Calculated properties

Compound; Symmetry; Case; Method; Remark; γ_surf [J m⁻²]
wayneburnhamite (Ca2Pb3Si3O11); -; (10-10) surface; r2SCAN meta-GGA; -; 0.76
ZnC2O4(210) slab; P21/c; -; r2SCAN meta-GGA; -; 0.28
Tl2NiTiO6; P21/c; (100) surface; r2SCAN meta-GGA; -; 1.06
Ta4Co4AlGe3(100) slab; P-43m; treated as non-magnetic; r2SCAN meta-GGA; -; 2.55
ScRh4(110) slab; I4/m; 4.3 Å slab; SCAN+rVV10; doubtful: it includes the strain energy of another functional's geometry; 2.64
litharge (PbO); -; (001) surface, outermost layer Pb, subsurface 2 O; r2SCAN+rVV10; -; 0.19
Cs2AsCl5(312) slab; I4mm; -; r2SCAN+rVV10; -; 0.21
Rb3In2As2; Immm; (011) surface; r2SCAN+rVV10; -; 0.41
vacancy-ordered double perovskite Cs2SnCl6(110) slab; -; outermost layer 2 Cl, subsurface Cs2SnCl2; r2SCAN+rVV10; -; 0.21
Lu2TiO5(001) slab; Pnma; outermost layer O, subsurface Lu; r2SCAN meta-GGA; -; 1.42
Ti2Mn3Si(20-23) slab; P63/mmc; -; r2SCAN meta-GGA; -; 2.32
InGaSb2; Pmc21; (010) surface; r2SCAN+rVV10; -; 0.52
Pt2HfSi(110) slab; Pnma; -; r2SCAN meta-GGA; -; 1.69
BeCoAlO4(111) slab; Pnma; treated as non-magnetic; r2SCAN meta-GGA; -; 2.10
La2Ti4O11; C2/c; (100) surface, ending in O over La; r2SCAN meta-GGA; -; 0.98
CoZn2Sn(001) slab; P42/mnm; treated as non-magnetic; GGA-PBEsol; -; 1.18